DFT results

| formula | method | remark | result |
|---|---|---|---|
| GaSb/In0.9375Ga0.0625As on InAs(110) | HSE06 + SOC | - | electron barrier from the first layer into the second -0.974 eV; hole barrier from the first layer into the second 0.615 eV; calculated first layer's gap 0.619 eV; calculated second layer's gap 0.260 eV |
| LaGaO3–KxAg1−xTaO3 (x = 0.5) heterointerface (substrate: SrTiO3(001)) | a dielectric-dependent hybrid + SOC | this method failed a lab check: barrier for electrons | electron barrier from the first layer into the second -1.919 eV |
| InxGa1−xAs (x = 0.3125)–In0.25Al0.375Ga0.375As heterointerface (substrate: In0.25Al0.75As(001)) | HSE06 + SOC | - | electron barrier from the first layer into the second 0.427 eV; hole barrier from the first layer into the second 0.207 eV; calculated first layer's gap 0.801 eV; calculated second layer's gap 1.43 eV |
| In0.125Al0.75Ga0.125N–AlxGa1−xN (x = 0.125) heterointerface (substrate: GaN(0001)) | HSE06 + SOC | - | electron barrier from the first layer into the second -0.337 eV; calculated first layer's gap 4.084 eV; calculated second layer's gap 3.466 eV |
| InxGa1−xP (x = 0.5625)–GaAs1−xPx (x = 0.4375) heterointerface (substrate: GaAs(110)) | HSE06 + SOC | - | electron barrier from the first layer into the second 0.0265 eV; hole barrier from the first layer into the second -0.286 eV; calculated first layer's gap 1.85 eV; calculated second layer's gap 1.59 eV |
| AlxGa1−xAs (x = 0.5)–Al0.0625Ga0.9375As0.9375P0.0625 heterointerface (substrate: GaAs(001)) | HSE06 + SOC | - | electron barrier from the first layer into the second -0.308 eV; hole barrier from the first layer into the second -0.231 eV; calculated first layer's gap 1.956 eV; calculated second layer's gap 1.417 eV |
| InxGa1−xAs (x = 0.3125)–In0.1875Al0.8125As0.125P0.875 heterointerface (substrate: In0.25Ga0.75As(001)) | HSE06 + SOC | - | electron barrier from the first layer into the second 0.309 eV; hole barrier from the first layer into the second 0.696 eV; calculated first layer's gap 0.809 eV; calculated second layer's gap 1.81 eV |
| Si0.75Ge0.15625Sn0.09375–Si1−xGex (x = 0.53125) heterointerface (substrate: Si0.75Ge0.25(110)) | HSE06 + SOC | - | electron barrier from the first layer into the second 0.213 eV; hole barrier from the first layer into the second 0.000 eV; calculated first layer's gap 0.622 eV; calculated second layer's gap 0.836 eV |
| In0.625Al0.375As0.75P0.25–In0.4375Al0.3125Ga0.25As heterointerface (substrate: InP(001)) | HSE06 + SOC | - | electron barrier from the first layer into the second -0.137 eV; hole barrier from the first layer into the second -0.139 eV; calculated first layer's gap 1.369 eV; calculated second layer's gap 1.094 eV |
| InxAl1−xAs (x = 0.3125)–In0.6875Ga0.3125As0.4375P0.5625 heterointerface (substrate: InP(001)) | HSE06 + SOC | - | electron barrier from the first layer into the second -0.634 eV; hole barrier from the first layer into the second -0.081 eV; calculated first layer's gap 1.709 eV; calculated second layer's gap 0.994 eV |
| AlAs1−xPx (x = 0.375)–InxAl1−xP (x = 0.5625) heterointerface (substrate: GaAs(001)) | HSE06 + SOC | - | electron barrier from the first layer into the second 0.257 eV; hole barrier from the first layer into the second 0.012 eV; calculated first layer's gap 1.935 eV; calculated second layer's gap 2.203 eV |
| Si1−xSnx (x = 0.03125)–Si1−xGex (x = 0.25) heterointerface (substrate: Si0.75Ge0.25(001)) | HSE06 + SOC | - | electron barrier from the first layer into the second 0.133 eV; hole barrier from the first layer into the second -0.0946 eV; calculated first layer's gap 0.982 eV; calculated second layer's gap 1.02 eV |